Q: What does DFT-r2SCAN give for Ba2CaCu2HgO6 in P4/mmm?
A: The mean on site force constant (Ba) is 107 N/m, the mean on site force constant (Ca) is 118 N/m, the mean on site force constant (Cu) is 228 N/m, the mean on site force constant (Hg) is 242 N/m and the mean on site force constant (O) is 140 N/m.

Task: estimate the r2SCAN+rVV10 result for BaN in C2/m, no. 12.
Answer: mean on site force constant (Ba) 85 N/m and mean on site force constant (N) 201 N/m